{"formula": "AlH₃", "sg": "Pnnm", "xc": "r2SCAN", "effective mass of electrons [mₑ]": 0.60}
{"formula": "Ba4Ru3O10", "sg": "Cmce", "xc": "RPBE", "remark": "in its own antiferromagnetic order", "net magnetic moment μ [μ_B/atom]": 0.00}
{"formula": "(0001) Y₂Zn₂Te surface", "sg": "P-6m2", "xc": "r2SCAN", "specific surface energy [J m-2]": 0.85}
{"formula": "V₂Ni₆Rh", "sg": "C2/m", "xc": "r2SCAN", "intensity reflection coefficient at 450 nm [%]": 71, "intensity reflection coefficient at 550 nm [%]": 71, "intensity reflection coefficient at 633 nm [%]": 69, "intensity reflection coefficient at 650 nm [%]": 69}